crystal & space group & method & result \\
\hline
Ruddlesden-Popper Ba$_{2}$ZrS$_{4}$ & - & r2SCAN meta-GGA & unit cell volume 392.7 Å³; number of atoms in the cell 14; volume per atom 28.05 Å³ \\
cubic Ba2BiTaO6 & Fm-3m & PET-OMAD-S (machine-learned potential) & unit cell volume 630.2 Å³; number of atoms in the cell 40 \\
intermetallic Y$_{2}$AuZn & Pm & r2SCAN meta-GGA & volume of the unit cell (Z = 1) 93.98 Å³ \\
SrInAlTeSe$_{3}$ & Aem2 & DFT (PBEsol) & unit cell volume (Z = 4) 821.6 Å³ \\
Ru2In3Pb & Pmna & MACE-MPA-0 (machine-learned potential) & unit-cell volume (Z = 2) 267.9 Å³ \\
scandium indium gallium nitride (ScInGa$_{2}$N$_{4}$) & R$\bar{3}$m & PET-OMAD-S (machine-learned potential) & unit cell volume (hexagonal axes) 255.3 Å³; number of formula units Z 3 \\
cesium silver cobalt chloride (Cs$_{2}$AgCoCl$_{6}$) & Fm$\bar{3}$m & r2SCAN meta-GGA & volume of the conventional unit cell 1040 Å³; number of atoms in the cell 40 \\
intermetallic Mo$_{7}$Rh & P4/mmm & MACE-MPA-0 (machine-learned potential) & cell volume 124.0 Å³; number of formula units Z 1; volume per atom 15.50 Å³ \\
Ta$_{2}$CAs & R3m & HSE06 hybrid DFT & unit cell volume (hexagonal axes) 167.9 Å³; number of formula units Z 3; volume per atom 13.99 Å³ \\
cesium copper chloride (Cs$_{2}$CuCl) & Cmcm & r2SCAN meta-GGA & unit cell volume (Z = 4) 675.6 Å³ \\
L12 Au3Ag & Pm-3m & DFT (PBEsol) & cell volume 67.36 Å³; number of atoms in the cell 4 \\
cubic perovskite cesium calcium chloride & Pm$\bar{3}$m & SCAN & conventional cell volume 156.2 Å³; number of formula units Z 1 \\
silver indium antimonide (Ag$_{9}$In$_{2}$Sb) & P2/m & DFT (PBEsol) & unit cell volume 216.5 Å³; number of atoms in the cell 12; volume per atom 18.04 Å³ \\
olivine-type Ca$_{2}$SiSe$_{4}$ & - & r2SCAN+rVV10 & unit cell volume 780.6 Å³; number of formula units Z 4 \\
gamma-molybdenum monocarbide & P$\bar{6}$m2 & DFT (PBE) & volume of the conventional unit cell (Z = 1) 20.77 Å³ \\
In$_{4}$PAs$_{3}$ & P3m1 & PET-OMat-S (machine-learned potential) & volume of the conventional unit cell 230.8 Å³; number of formula units Z 1 \\
ordered Hf$_{0.5}$Zr$_{0.5}$Ni$_{2}$ & P$\bar{3}$m1 & MACE-MPA-0 (machine-learned potential) & unit-cell volume 166.6 Å³; number of atoms in the cell 12; volume per atom 13.88 Å³ \\
ScSn2 & Cmcm & r2SCAN+D3(BJ) & volume of the conventional unit cell (Z = 4) 277.3 Å³ \\
B$_{7}$NP$_{6}$ & R3 & PET-OMat-S+D3(BJ) (machine-learned potential) & cell volume (hexagonal axes, 42 atoms) 441.9 Å³ \\
GaAlO3 & P21/m & DFT (PBEsol) & cell volume V (10 atoms) 107.7 Å³ \\
intermetallic Ta$_{2}$RuPdSn$_{2}$ & I$\bar{4}$2d & DFT (PBE) & unit cell volume (Z = 4) 482.6 Å³ \\
MgNi3PdAg4 & Imm2 & BEEF-vdW & unit cell volume (Z = 2) 280.0 Å³; volume per atom 15.56 Å³ \\
Li2SrSnTe2Se2 & Fmm2 & DFT (PBEsol) & volume of the conventional unit cell (Z = 4) 871.9 Å³; volume per atom 27.25 Å³ \\
ZrAlN2 & P-3m1 & SevenNet-l3i5 (machine-learned potential) & unit-cell volume 43.65 Å³; number of formula units Z 1; volume per atom 10.91 Å³ \\
zirconium iron nitride (Zr$_{4}$Fe$_{2}$N) & Fd$\bar{3}$m & r2SCAN meta-GGA & unit cell volume 1840 Å³; number of atoms in the cell 112 \\
ordered Al$_{0.5}$Ga$_{0.5}$ & Cm & r2SCAN meta-GGA & cell volume 530.6 Å³; number of atoms in the cell 24; volume per atom 22.11 Å³ \\
PaSi & Cmcm & r2SCAN meta-GGA & unit cell volume (Z = 4) 170.4 Å³ \\
calcium selenate & F$\bar{4}$3m & DFT (PBE) & cell volume 420.7 Å³; number of formula units Z 4 \\
NaLiGe$_{4}$N$_{6}$ & Cm & PET-OMat-S (machine-learned potential) & volume of the unit cell 288.9 Å³; number of formula units Z 2 \\
intermetallic Y$_{3}$IrNi$_{2}$ & P4/mmm & BEEF-vdW & cell volume 119.3 Å³; number of atoms in the cell 6 \\
strontium lanthanum hydride (Sr$_{3}$LaH$_{9}$) & P4/mmm & r2SCAN meta-GGA & unit cell volume 189.7 Å³; number of formula units Z 1 \\
MgRuAl & Pmmm & DFT-LDA & unit cell volume (3 atoms) 52.70 Å³ \\